Computed values

Compound; Symmetry; Theory; Result
Cs2PtPo2; Immm; r2SCAN+rVV10; cell volume V (Z = 2) 398.6 Å³
Nb2Mo3; C2/m; rev-vdW-DF2; "cell volume V 163.8 Å³; number of atoms in the cell 10"
monoclinic In₅GaPAs₅; Cm, no. 8; GGA-PBEsol; "cell volume V 642.2 Å³; number of atoms in the cell 24; volume per atom 26.76 Å³"
triclinic MgP₂Mo₂O₁₀; P1, no. 1; PET-OMat-S (machine-learned potential); cell volume V (Z = 1) 193.8 Å³
orthorhombic SrSbS₃; Pnma, no. 62; r2SCAN meta-GGA; cell volume V (Z = 4) 466.8 Å³
CoSn4; I41/acd; r2SCAN meta-GGA; "cell volume V 900.2 Å³; number of atoms in the cell 40"
rhombohedral Ca₂Pd₆Si; R-3m, no. 166; DFT-LDA; cell volume V (hexagonal axes, 27 atoms) 445.0 Å³
monoclinic NaBa₂WO₅(OH); Cm, no. 8; r2SCAN meta-GGA; "cell volume V 302.5 Å³; number of atoms in the cell 22; volume per atom 13.75 Å³"
tetragonal NpRh₂Si₂; I4/mmm, no. 139; r2SCAN meta-GGA; "cell volume V 166.2 Å³; number of atoms in the cell 10; volume per atom 16.62 Å³"
orthorhombic TiMo; Cmmm, no. 65; GGA-PBE; "cell volume V 63.84 Å³; number of atoms in the cell 4; volume per atom 15.96 Å³"
trigonal Hg₃Zn₃TeS₂Se₃; P31m, no. 157; r2SCAN+rVV10; "cell volume V 303.3 Å³; number of formula units Z 1"
rhombohedral MgZnSiGeO₆; R3, no. 146; GGA-PBE; "cell volume V (hexagonal axes) 290.3 Å³; number of formula units Z 3; volume per atom 9.678 Å³"